Formula, Space group, Theory, Result
tetragonal HgSnAs2, I-42d, r²SCAN+rVV10, Hg 5d orbital occupancy per atom 9.9; Hg 5d-band center vs. EF (occupied states) -7.29 eV; Sn 5s orbital occupancy per atom 1.3; Sn 5s-band center vs. EF (occupied states) -8.32 eV; Sn 5p orbital occupancy per atom 2.2; As 4s orbital occupancy per atom 1.7
alpha-cesium fluorosulfite, -, r²SCAN, "F 2p orbital occupancy per atom 5.5; fluorine 2p band centre (filled states only, valence band top at zero) -3.84 eV"
monoclinic RbCuCl3 (rubidium copper trichloride), C2/c, r²SCAN+U+rVV10, "Rb 4p orbital occupancy per atom 6.0; rubidium 4p band centre (filled states only, valence band top at zero) -8.93 eV; Cu 3d orbital occupancy per atom 9.3; copper 3d band centre (filled states only, valence band top at zero) -3.36 eV; Cl 3p orbital occupancy per atom 5.6; chlorine 3p band centre (filled states only, valence band top at zero) -1.83 eV"
tetragonal Pd15ZnBi4, P4/mmm, r²SCAN, Bi 6p orbital occupancy per atom 2.9; Bi 6p-band center vs. EF (occupied states) -4.78 eV
Sr2SnGe3, Pnma, r²SCAN, Ge 4p orbital occupancy per atom 3.3; Ge 4p-band center vs. EF (occupied states) -2.67 eV
monoclinic CdF2·2H2O, C2/m, r²SCAN+rVV10, "F 2p orbital occupancy per atom 5.7; fluorine 2p band centre (filled states only, valence band top at zero) -2.09 eV"
orthorhombic Ni3Pd2Pt3, Pmmm, r²SCAN, Ni 3d orbital occupancy per atom 8.7; Ni 3d-band center vs. EF (occupied states) -2.04 eV; Pd 4d orbital occupancy per atom 9.3; Pd 4d-band center vs. EF (occupied states) -3.30 eV; Pt 5d orbital occupancy per atom 9.0; Pt 5d-band center vs. EF (occupied states) -3.47 eV
orthorhombic Pd5CuGa6, Cmmm, r²SCAN, Ga 4p orbital occupancy per atom 2.2; Ga 4p-band center vs. EF (occupied states) -4.35 eV
tetragonal Ru5ZnSi4, P4/mmm, r²SCAN, Ru 4d orbital occupancy per atom 7.6; Ru 4d-band center vs. EF (occupied states) -2.85 eV; Zn 3d orbital occupancy per atom 9.9; Zn 3d-band center vs. EF (occupied states) -7.06 eV; Si 3p orbital occupancy per atom 2.6; Si 3p-band center vs. EF (occupied states) -5.01 eV
tetragonal La2ScGe2, P4/mbm, r²SCAN, La 5d orbital occupancy per atom 2.2; La 5d-band center vs. EF (occupied states) -1.87 eV; La 4f orbital occupancy per atom 0.1; La 4f-band center vs. EF (occupied states) -1.42 eV; Sc 3d orbital occupancy per atom 1.6; Sc 3d-band center vs. EF (occupied states) -1.25 eV
hexagonal Na3Ca3AlAs4, P63mc, r²SCAN+rVV10, "Al 3p orbital occupancy per atom 2.1; As 4s orbital occupancy per atom 1.7; arsenic 4s band centre (filled states only, valence band top at zero) -9.92 eV; As 4p orbital occupancy per atom 4.7; arsenic 4p band centre (filled states only, valence band top at zero) -1.62 eV"
tetragonal MoCrB2, I-4m2, r²SCAN, Mo 4d orbital occupancy per atom 5.1; Mo 4d-band center vs. EF (occupied states) -3.84 eV; Cr 3d orbital occupancy per atom 5.1; Cr 3d-band center vs. EF (occupied states) -2.65 eV; B 2p orbital occupancy per atom 2.5; B 2p-band center vs. EF (occupied states) -5.23 eV
monoclinic Ca2W3O8, Cm, r²SCAN+U, "W 5d orbital occupancy per atom 3.7; tungsten 5d band centre (filled states only, valence band top at zero) -4.06 eV; O 2p orbital occupancy per atom 5.0; oxygen 2p band centre (filled states only, valence band top at zero) -4.55 eV"
orthorhombic Ag3IBr2, Imm2, r²SCAN+rVV10, "Ag 4d orbital occupancy per atom 9.9; silver 4d band centre (filled states only, valence band top at zero) -2.69 eV; I 5p orbital occupancy per atom 5.4; iodine 5p band centre (filled states only, valence band top at zero) -2.53 eV; Br 4p orbital occupancy per atom 5.6; bromine 4p band centre (filled states only, valence band top at zero) -3.09 eV"
monoclinic Y4PtInGe4, C2/m, r²SCAN, In 5p orbital occupancy per atom 2.1; In 5p-band center vs. EF (occupied states) -3.26 eV; Ge 4s orbital occupancy per atom 1.3; Ge 4s-band center vs. EF (occupied states) -9.10 eV; Ge 4p orbital occupancy per atom 3.0; Ge 4p-band center vs. EF (occupied states) -3.16 eV
hexagonal LiI (lithium iodide), P63mc, r²SCAN+rVV10, "I 5p orbital occupancy per atom 5.7; iodine 5p band centre (filled states only, valence band top at zero) -1.01 eV"
RbCuTiSe2S, Cmcm, r²SCAN, Rb 4p orbital occupancy per atom 6.0; Rb 4p-band center vs. EF (occupied states) -11.69 eV; Cu 3d orbital occupancy per atom 9.6; Cu 3d-band center vs. EF (occupied states) -2.87 eV; Ti 3d orbital occupancy per atom 2.6; Ti 3d-band center vs. EF (occupied states) -3.18 eV
pyrochlore Pb2Ir2O7, -, r²SCAN, "O 2p orbital occupancy per atom 4.8; oxygen 2p band centre (filled states only, valence band top at zero) -4.62 eV"
orthorhombic Zr3Ni6As5, Pmmn, r²SCAN, Zr 4d orbital occupancy per atom 3.2; Zr 4d-band center vs. EF (occupied states) -2.90 eV; Ni 3d orbital occupancy per atom 8.9; Ni 3d-band center vs. EF (occupied states) -2.30 eV; As 4s orbital occupancy per atom 1.6; As 4s-band center vs. EF (occupied states) -12.58 eV
monoclinic C6H14Bi2I8N2O4S2, P21, r²SCAN+rVV10, "N 2p orbital occupancy per atom 3.8; nitrogen 2p band centre (filled states only, valence band top at zero) -8.95 eV; H 1s orbital occupancy per atom 0.5; hydrogen 1s band centre (filled states only, valence band top at zero) -7.35 eV; Bi 6s orbital occupancy per atom 2.0; bismuth 6s band centre (filled states only, valence band top at zero) -10.10 eV"
Hg(SeH)Br, Cm, r²SCAN+rVV10, "Br 4p orbital occupancy per atom 5.5; bromine 4p band centre (filled states only, valence band top at zero) -1.73 eV"
monoclinic Ni3RhZn, P21/m, r²SCAN, Ni 3d orbital occupancy per atom 8.8; Ni 3d-band center vs. EF (occupied states) -2.01 eV; Rh 4d orbital occupancy per atom 8.5; Rh 4d-band center vs. EF (occupied states) -2.88 eV; Zn 3d orbital occupancy per atom 10; Zn 3d-band center vs. EF (occupied states) -7.30 eV
cubic Y3Al5S12, Ia-3d, r²SCAN, "Y 4d orbital occupancy per atom 1.6; Al 3p orbital occupancy per atom 1.6; S 3p orbital occupancy per atom 4.8; sulfur 3p band centre (filled states only, valence band top at zero) -2.06 eV"
cubic SrY2S4, Fd-3m, r²SCAN+rVV10, "Y 4d orbital occupancy per atom 1.7; S 3p orbital occupancy per atom 5.0; sulfur 3p band centre (filled states only, valence band top at zero) -1.29 eV"
tetragonal TiNi2In5, I4/mmm, r²SCAN, Ti 3d orbital occupancy per atom 3.0; Ti 3d-band center vs. EF (occupied states) -1.33 eV; Ni 3d orbital occupancy per atom 9.0; Ni 3d-band center vs. EF (occupied states) -1.75 eV; In 5s orbital occupancy per atom 1.1; In 5s-band center vs. EF (occupied states) -6.19 eV
orthorhombic TaNbMo2B4, Amm2, r²SCAN, B 2p orbital occupancy per atom 2.5; B 2p-band center vs. EF (occupied states) -5.13 eV
NbRh3Ga2, P4/mmm, r²SCAN, Nb 4d orbital occupancy per atom 4.0; Nb 4d-band center vs. EF (occupied states) -2.41 eV; Rh 4d orbital occupancy per atom 8.3; Rh 4d-band center vs. EF (occupied states) -2.92 eV; Ga 4s orbital occupancy per atom 1.0; Ga 4s-band center vs. EF (occupied states) -7.88 eV
monoclinic Ag2CuFeF7, C2/c, r²SCAN+U, "Ag 4d orbital occupancy per atom 9.9; silver 4d band centre (filled states only, valence band top at zero) -0.96 eV; Cu 3d orbital occupancy per atom 9.1; copper 3d band centre (filled states only, valence band top at zero) -3.82 eV; Fe 3d orbital occupancy per atom 5.5; iron 3d band centre (filled states only, valence band top at zero) -7.03 eV"
trigonal SiAs4Te7, P-3m1, r²SCAN+rVV10, "Si 3p orbital occupancy per atom 2.3; silicon 3p band centre (filled states only, valence band top at zero) -4.54 eV; As 4s orbital occupancy per atom 1.9; arsenic 4s band centre (filled states only, valence band top at zero) -11.06 eV; As 4p orbital occupancy per atom 3.0; arsenic 4p band centre (filled states only, valence band top at zero) -4.42 eV"
triclinic C8H8N6O12, P-1, r²SCAN+rVV10, "N 2p orbital occupancy per atom 2.2; nitrogen 2p band centre (filled states only, valence band top at zero) -6.30 eV"
monoclinic Rb6I2BrCl2, C2/m, r²SCAN+rVV10, Cl 3p orbital occupancy per atom 5.8; Cl 3p-band center vs. EF (occupied states) -5.27 eV
hexagonal Ta7Ir6B8, P6/m, r²SCAN, Ta 5d orbital occupancy per atom 3.9; Ta 5d-band center vs. EF (occupied states) -4.00 eV; Ir 5d orbital occupancy per atom 7.8; Ir 5d-band center vs. EF (occupied states) -4.18 eV; B 2p orbital occupancy per atom 2.6; B 2p-band center vs. EF (occupied states) -5.51 eV